Computed values

Q: What does r2SCAN+D3(BJ) give for MoSeTe [Pmn21]?
A: The volume of the unit cell is 287.9 Å³ and the number of atoms in the cell is 12.

Task: estimate the r2SCAN result for Li2ScSbO [P4/mmm].
Answer: volume of the unit cell 74.65 Å³ and number of atoms in the cell 5

Task: estimate the SevenNet-0 (machine-learned potential) result for LaLuAl2O6 [I-42m].
Answer: volume of the unit cell (20 atoms) 211.5 Å³

Q: What does PBE+U give for CaYCo4O7 [C2]?
A: The volume of the unit cell is 335.7 Å³ and the number of atoms in the cell is 26.

Task: estimate the MACE-MPA-0 (machine-learned potential) result for La2CoRh2Ni [C2/m].
Answer: volume of the unit cell 215.1 Å³ and number of formula units Z 2

Task: estimate the LAK result for TiTa2B4 [Immm].
Answer: volume of the unit cell (Z = 2) 144.4 Å³

Task: estimate the vdW-DF2 result for YScN2 [P4/mmm].
Answer: volume of the unit cell (4 atoms) 55.83 Å³

Q: What does HSE06 give for szomolnokite (FeSO4·H2O) [C2/c]?
A: The volume of the unit cell (36 atoms) is 375.8 Å³ and the volume per atom is 10.44 Å³.